Simulation summary

| crystal | space group | case | theory | remark | result |
|---|---|---|---|---|---|
| orthorhombic lead pyroantimonate | Ima2 | conduction-band electrons | r2SCAN+SOC | - | thermopower S with 1e+18 carriers/cm³ at 900 K -666 μV/K; thermopower S with 1e+19 carriers/cm³ at 900 K -468 μV/K; thermopower S with 1e+20 carriers/cm³ at 900 K -274 μV/K; thermopower S with 1e+21 carriers/cm³ at 900 K -102 μV/K |
| CsP3 | I4/mcm | - | r2SCAN+D3(BJ)-ATM | - | lowest zone-center optical phonon frequency (negative if imaginary) 11.43 cm⁻¹; average electronic part of the relative permittivity 4.308; direction-averaged n(0) 2.076 |
| Ba6IrIn2 | P21/c | - | DFT (r2SCAN) | - | main component V_zz of the EFG tensor at In -2.98 ×10²¹ V/m²; EFG asymmetry (In) 0.45; magnitude of C_Q(In) 55.6 MHz; max. NQR freq. (In) 9.11 MHz |
| non-crystalline hafnium strontium oxide (Hf0.69Sr0.31O1.69) | - | - | r2SCAN+rVV10 | a learned potential made the glass; this method failed its lab check; its conductivities tend to be low | Allen-Feldman thermal conductivity at 100 K 0.377 W/mK; Allen-Feldman thermal conductivity at 150 K 0.498 W/mK; Allen-Feldman thermal conductivity at 200 K 0.586 W/mK; Allen-Feldman thermal conductivity at 250 K 0.648 W/mK; Allen-Feldman thermal conductivity at 400 K 0.746 W/mK; Allen-Feldman thermal conductivity at 500 K 0.775 W/mK |